Simulation summary

## HfSnS2Se2 (P2/m, monoclinic), two-dimensional structure, layer number N = 1
PBE+D3(BJ) results
cleavage energy: 0.36 J/m²

## hexagonal gallium telluride, two-dimensional structure, 2L
DFT-LDA results
cleavage energy: 0.15 J/m²

## VSnSe4 (C2/m, monoclinic), two-dimensional structure, layer number N = 1
PBE+D3(BJ) results
cleavage energy: 0.47 J/m²

## orthorhombic germanium selenide, two-dimensional structure, layer number N = 1
rev-vdW-DF2 results
remark: doubtful
cleavage energy: 0.46 J/m²

## palladium thiophosphate (P-3m1, trigonal), two-dimensional structure, layer number N = 1
PBE+D3(BJ) results
cleavage energy: 0.43 J/m²

## BiSbSeTe2 (P2/m, monoclinic), two-dimensional structure, layer number N = 1
r2SCAN+D3(BJ) results
cleavage energy: 0.31 J/m²

## antimony(III) telluride (R-3m, rhombohedral), two-dimensional structure, layer number N = 1
DFT-LDA results
cleavage energy: 0.33 J/m²

## Fe2PCl (P4mm, tetragonal), two-dimensional structure, layer number N = 1
rev-vdW-DF2 results
cleavage energy: 0.44 J/m²

## WSSe (P-3m1), sheet, 2 layers
MACE-MPA-0+D3(BJ) (machine-learned potential) results
cleavage energy: 0.47 J/m²

## SnPtS4 (P2/m, monoclinic), two-dimensional structure, 2L
PBE+D3(BJ) results
cleavage energy: 0.44 J/m²

## AgCuF4 (P21/c, monoclinic), two-dimensional structure, 2L
PBE+D3(BJ) results
cleavage energy: 0.53 J/m²

## GeSb2SeTe3 (R3m, rhombohedral), two-dimensional structure, layer number N = 1
DFT-LDA results
cleavage energy: 0.32 J/m²

## Y2GeI2 (R-3m, rhombohedral), two-dimensional structure, layer number N = 1
MACE-MPA-0+D3(BJ) (machine-learned potential) results
cleavage energy: 0.32 J/m²

## TiFeI6 (R3, rhombohedral), two-dimensional structure, layer number N = 1
rVV10 results
cleavage energy: 0.32 J/m²

## WMoS2Se2 (Pm), sheet, 1 layer
r2SCAN+rVV10 results
cleavage energy: 0.37 J/m²

## NbSSe (R3m, rhombohedral), two-dimensional structure, layer number N = 1
PBE+D3(BJ) results
cleavage energy: 0.59 J/m²

## TaSSe (P21/m, monoclinic), two-dimensional structure, 5L
PBE+D3(BJ) results
cleavage energy: 0.57 J/m²

## lead metavanadate (C2/m, monoclinic), two-dimensional structure, 2L
rev-vdW-DF2 results
cleavage energy: 0.72 J/m²

## GeSSe (P2/m, monoclinic), two-dimensional structure, 5L
PBE+D3(BJ) results
remark: doubtful: the cell may not be fully relaxed
cleavage energy: 0.37 J/m²

## Bi2Te3 (R-3m), sheet, 2 layers
PET-MAD-S 1.6+D3(BJ) (machine-learned potential) results
cleavage energy: 0.33 J/m²

## NbSTe (R3m, rhombohedral), two-dimensional structure, 4L
rev-vdW-DF2 results
cleavage energy: 0.45 J/m²

## tetragonal bismuth oxide bromide, two-dimensional structure, 2L
rVV10 results
cleavage energy: 0.38 J/m²

## 3R-WS2 (R3m), sheet, 3 layers
PBE+D3(BJ) results
cleavage energy: 0.59 J/m²

## ordered Sc2Se0.5Te2.5 (Cm, monoclinic), two-dimensional structure, layer number N = 1
rev-vdW-DF2 results
cleavage energy: 0.34 J/m²